DFT results

We ran DFT-r2SCAN on Ga2 Nb3 (space group P4/mbm, No. 127) and found that its superconducting temperature at other mu star (0.10) is 0.00 K and its superconducting temperature at other mu star (0.16) is 0.00 K.

When Al1 N2 Ti3 (space group P63/mmc, No. 194) is calculated with DFT-r2SCAN, the superconducting temperature at other mu star (0.10) is 5.7 K and the superconducting temperature at other mu star (0.16) is 1.8 K.

We ran DFT-r2SCAN on Pt1 Sc3 Zn2 (space group P-3m1, No. 164) and found that its superconducting temperature at other mu star (0.10) is 1.6 K and its superconducting temperature at other mu star (0.16) is 0.55 K.

We ran DFT-r2SCAN on Ge2 In1 La2 (space group P4/mbm, No. 127) and found that its superconducting temperature at other mu star (0.10) is 1.7 K and its superconducting temperature at other mu star (0.16) is 0.55 K.

When epsilon-Ag3Sn (space group Pmmn) is calculated with DFT-r2SCAN, the superconducting temperature at other mu star (0.10) is 0.15 K and the superconducting temperature at other mu star (0.16) is 0.00 K.

We ran PBEsol + SOC on WN (space group Cm) and found that its superconducting temperature at other mu star (0.10) is 0.00 K and its superconducting temperature at other mu star (0.16) is 0.00 K.

We ran DFT-r2SCAN on Pd1 Ru4 Sc5 (space group P4/mmm, No. 123) and found that its superconducting temperature at other mu star (0.10) is 0.00 K and its superconducting temperature at other mu star (0.16) is 0.00 K.

We ran PBEsol + SOC on Ba2 Ir1 O3 (space group Immm, No. 71) and found that its superconducting temperature at other mu star (0.10) is 0.00 K and its superconducting temperature at other mu star (0.16) is 0.00 K.

When Ca1 Cu5 (space group P6/mmm, No. 191) is calculated with DFT-r2SCAN, the superconducting temperature at other mu star (0.10) is 0.00 K and the superconducting temperature at other mu star (0.16) is 0.00 K.

When shandite Ni3Sn2S2 is calculated with PBEsol + SOC, the superconducting temperature at other mu star (0.10) is 0.50 K and the superconducting temperature at other mu star (0.16) is 0.00 K.

When Ga2 Sc2 Te1 (space group R-3m, No. 166) is calculated with PBEsol + SOC, the superconducting temperature at other mu star (0.10) is 0.00 K and the superconducting temperature at other mu star (0.16) is 0.00 K.